First-principles data

formula, space group, functional, ΔE_RPA (this structure minus the other) [meV atom⁻¹]
Pt1 Ru1, R-3m, the RPA on two polymorphs (on r²SCAN's orbitals), 8